Compound & Symmetry & Functional & Result \\
\hline
Tl3LaTm2Te6 & C2/m & r2SCAN+rVV10 & energy offset between the first and second valence bands 0.88 eV \\
La$_3$TiAs$_5$ & P6$_3$/mcm & r²SCAN & density of states at the Fermi level 0.23 per eV per atom \\